{"formula": "Ca₃Cu₃Ga₆SnSi₂", "sg": "C2, No. 5", "xc": "DFT (PBEsol)", "conventional cell volume [Å³]": 548.4, "number of formula units Z": 2}
{"formula": "GdBi₁₆ScAs₆Te₁₈", "sg": "P1, No. 1", "xc": "r²SCAN+rVV10", "cell volume V (42 atoms) [Å³]": 1378}
{"formula": "Y₄AsBi₃", "sg": "Cmmm, No. 65", "xc": "DFT (LDA)", "volume of the conventional unit cell (Z = 2) [Å³]": 442.1}
{"formula": "PdNiO₂", "sg": "R-3m, No. 166", "xc": "hybrid DFT (HSE06)", "unit-cell volume (hexagonal axes, 12 atoms) [Å³]": 126.2}
{"formula": "YScPdZn", "sg": "Amm2, No. 38", "xc": "DFT (PBEsol)", "unit cell volume [Å³]": 161.8, "number of formula units Z": 2}
{"formula": "BaRu₂B₂", "sg": "I4/mmm, No. 139", "xc": "DFT (r2SCAN)", "cell volume V (Z = 2) [Å³]": 180.8}
{"formula": "LiAmCl4", "sg": "I41/a", "xc": "DFT (r2SCAN)", "cell volume V [Å³]": 566.6, "number of atoms in the cell": 24}
{"formula": "RbBaP", "sg": "F-43m", "xc": "PET-OMat-S (machine-learned potential)", "volume of the unit cell (12 atoms) [Å³]": 479.3}
{"formula": "K2BrCl", "sg": "Fd-3m", "xc": "HSEsol", "cell volume V [Å³]": 2092, "number of atoms in the cell": 64}
{"formula": "YZn₂", "sg": "Imma, No. 74", "xc": "DFT (PBEsol)", "volume of the conventional unit cell [Å³]": 229.2, "number of atoms in the cell": 12}
{"formula": "Al8P3As4Sb", "sg": "Pm", "xc": "SCAN+rVV10", "unit-cell volume (16 atoms) [Å³]": 360.2}
{"formula": "orthorhombic PbHfO₃", "sg": "Pbam, No. 55", "xc": "DFT (r2SCAN)", "unit-cell volume [Å³]": 564.0, "number of atoms in the cell": 40}